Computed values

ordered Rb0.5Na0.5Mg0.25Zn0.75As in Fmm2 by vdW-DF2 → mixing energy relative to RbNaMg2As2 and RbNaZn2As2 in the P4mm structure -7.539 meV/atom